Computed values

Formula  Theory  Remark  Allen-Feldman thermal conductivity (100 K) [W/(m K)]  Allen-Feldman thermal conductivity (150 K) [W/(m K)]  Allen-Feldman thermal conductivity (200 K) [W/(m K)]  Allen-Feldman thermal conductivity (250 K) [W/(m K)]  Allen-Feldman thermal conductivity (400 K) [W/(m K)]  Allen-Feldman thermal conductivity (500 K) [W/(m K)]
amorphous Si58C19H16O7 at 2.457 g/cm³  r2SCAN+rVV10  a learned potential made the glass; this method failed its lab check; its conductivities tend to be low  0.363  0.516  0.616  0.681  0.781  0.810
amorphous arsenic-tellurium-selenium (5 at.% As, 58 at.% Te and 37 at.% Se)  r2SCAN+rVV10  a learned potential made the glass; this method failed its lab check; its conductivities tend to be low  0.134  0.138  0.140  0.141  0.142  0.142